DFT results

Within hybrid DFT (HSE06), a Ti interstitial (Ti_i) in non-crystalline La2O3 (mean value for the sites sampled) (remark: this method failed its lab check; a learned potential made the glass; only 2 of 5 sites gave a value) is found to have an effective on-site correlation energy U at charge +2 of 0.73 eV.